Calculations on tetragonal Ba3PbCl8 (space group #139) with r²SCAN+rVV10 yield a unit cell volume (Z = 2) of 748.3 Å³.
With DFT (PBEsol), we obtain for tetragonal Ti2CoCu (space group #123) a unit cell volume of 53.09 Å³, a number of atoms in the cell of 4 and a volume per atom of 13.27 Å³.
Calculations on monoclinic Lu15IrO24 (space group #5) with r2SCAN meta-GGA yield a unit cell volume of 1108 Å³ and a number of atoms in the cell of 80.
With AM05, we obtain for Ti2AlC (space group R-3m) a unit cell volume (hexagonal axes) of 163.9 Å³ and a number of formula units Z of 3.
Calculations on rhombohedral BaIrAs2 (space group #166) with r²SCAN+SOC yield a unit cell volume (hexagonal axes, 12 atoms) of 272.9 Å³.
With r2SCAN meta-GGA, we obtain for wurtzite InAs a unit cell volume (Z = 2) of 114.0 Å³.
Calculations on CdCl2-type CdBr2 (space group R-3m) with PBE+D3(BJ) yield a unit cell volume (hexagonal axes, 9 atoms) of 261.4 Å³.
Calculations on cubic TlH3 (space group #221) with DFT-LDA yield a unit cell volume of 58.15 Å³, a number of formula units Z of 1 and a volume per atom of 14.54 Å³.
Calculations on tetragonal Be3ZnO4 (space group #121) with DFT-LDA yield a unit cell volume (16 atoms) of 123.9 Å³.
With r2SCAN meta-GGA, we obtain for tetragonal Sc2CoPtC (space group #123) a unit cell volume (5 atoms) of 74.15 Å³.
With PET-OMAD-S (machine-learned potential), we obtain for Ta2Ti2Cu3 (space group P3m1) a unit cell volume of 100.6 Å³ and a number of atoms in the cell of 7.
With MACE-MPA-0 (machine-learned potential), we obtain for InSn3 (space group I4/mmm) (remark: doubtful: it relaxed to a cell whose proportions differ from the given one's by over 8%) a unit cell volume (Z = 2) of 220.2 Å³.
Calculations on tetragonal RuAl2 (space group #139) with MACE-MPA-0 (machine-learned potential) yield a unit cell volume of 82.72 Å³, a number of formula units Z of 2 and a volume per atom of 13.79 Å³.
Calculations on ZnSnO3 (space group C2/m) with rVV10 yield a unit cell volume of 262.3 Å³ and a number of formula units Z of 4.
Calculations on monoclinic La6P2SbAs3 (space group #8) with DFT (PBEsol) yield a unit cell volume of 688.1 Å³ and a number of formula units Z of 2.
With vdW-DF3-opt2, we obtain for PtGaAgZn (space group P4mm) a unit cell volume (4 atoms) of 63.89 Å³.
With DFT (PBE), we obtain for CuAu-ordered Ga2SbAs (space group P-4m2) a unit cell volume of 107.3 Å³, a number of atoms in the cell of 4 and a volume per atom of 26.83 Å³.
Calculations on orthorhombic YIrC2 (space group #38) with r2SCAN meta-GGA yield a unit cell volume of 108.5 Å³ and a number of formula units Z of 2.
Calculations on rhombohedral NdOF (space group R-3m) with PET-OMat-S+D3(BJ) (machine-learned potential) yield a unit cell volume (hexagonal axes, Z = 6) of 268.7 Å³.
Calculations on hexagonal Ta2NbCN2 (space group #187) with DFT (PBEsol) yield a unit cell volume of 65.08 Å³, a number of atoms in the cell of 6 and a volume per atom of 10.85 Å³.
With BEEF-vdW, we obtain for LaFBrI (space group R3m) a unit cell volume (hexagonal axes, Z = 3) of 379.2 Å³.
Calculations on monoclinic Ca11Zn6Sb12 (space group #12) with r²SCAN+rVV10 yield a unit cell volume of 1569 Å³ and a number of formula units Z of 2.
With DFT (PBEsol), we obtain for trigonal NiSi2 (space group #164) a unit cell volume of 37.15 Å³, a number of atoms in the cell of 3 and a volume per atom of 12.38 Å³.
With DFT (PBEsol), we obtain for tetragonal La3Ti2ScO9 (space group #123) a unit cell volume of 184.3 Å³ and a number of formula units Z of 1.